Calculated properties

At the BEEF-vdW level, SnCu in P6/mmm, No. 191 shows a unit cell volume (Z = 3) of 122.9 Å³ and a volume per atom of 20.48 Å³.